{"compound": "laurionite-type Pb(OH)I", "method": "r²SCAN", "total magnetic moment per formula unit [μB]": 0.00}
{"compound": "tetragonal FeBON", "space_group": "P4/nmm, #129", "method": "r²SCAN", "total magnetic moment per formula unit [μB]": 0.00}
{"compound": "orthorhombic Ba2Y2Fe4O11", "space_group": "Cmmm, #65", "method": "PBE+U", "total magnetic moment per formula unit [μB]": 0.00}
{"compound": "orthorhombic Ag2SO4", "space_group": "Ccce, #68", "method": "r2SCAN+D4", "total magnetic moment per formula unit [μB]": 0.00}
{"compound": "cubic ThRh3B", "space_group": "Pm-3m, #221", "method": "r2SCAN+rVV10", "total magnetic moment per formula unit [μB]": 0.00}
{"compound": "monoclinic BaYGe2", "space_group": "P21/m, #11", "method": "r²SCAN", "remark": "the magnetic order is undecided", "total magnetic moment per formula unit [μB]": 0.30}
{"compound": "Li7DyS5", "space_group": "P3m1", "method": "r²SCAN", "remark": "4f moments left out", "total magnetic moment per formula unit [μB]": 0.00}
{"compound": "monoclinic KNH2", "space_group": "P21/m, #11", "method": "r2SCAN+rVV10", "total magnetic moment per formula unit [μB]": 0.00}
{"compound": "Ni5VO4(BO3)2", "space_group": "Pmc21", "method": "r2SCAN+U", "remark": "the magnetic order is undecided", "total magnetic moment per formula unit [μB]": 0.00}
{"compound": "Co3(SeO3)3·H2O", "space_group": "P-1", "method": "r2SCAN+U", "total magnetic moment per formula unit [μB]": 0.00}
{"compound": "MoO3", "space_group": "R-3", "method": "r²SCAN", "total magnetic moment per formula unit [μB]": 0.00}
{"compound": "orthorhombic Pd2S", "space_group": "Immm, #71", "method": "r2SCAN+rVV10", "total magnetic moment per formula unit [μB]": 0.00}
{"compound": "orthorhombic MgBe2S3", "space_group": "Cmc21, #36", "method": "HSE", "total magnetic moment per formula unit [μB]": 0.00}
{"compound": "rhombohedral MnZrO3", "space_group": "R3c, #161", "method": "r2SCANh", "total magnetic moment per formula unit [μB]": 0.00}
{"compound": "tetragonal TlAlO2", "space_group": "I-42d, #122", "method": "r2SCAN+rVV10", "total magnetic moment per formula unit [μB]": 0.00}
{"compound": "rhombohedral Er3Tl4", "space_group": "R-3, #148", "method": "r²SCAN", "remark": "4f moments left out", "total magnetic moment per formula unit [μB]": 0.00}